Calculated properties

formula  symmetry  system  method  remark  electronic dielectric constant with a scissor shift to the HSE06 band gap  total (electronic + ionic) dielectric constant with the gap shifted to that of HSE06
orthorhombic SmPN$_{2}$  Pmmn  -  PBEsol, with the gap widened to HSE06's  4f levels left out  5.5  14.1
monoclinic PdP$_{2}$  C2/c  carriers: electrons  PBEsol, with the gap widened to HSE06's  -  17.2  19.0
GaP  -  -  PBEsol, with the gap widened to HSE06's  -  9.3  11.2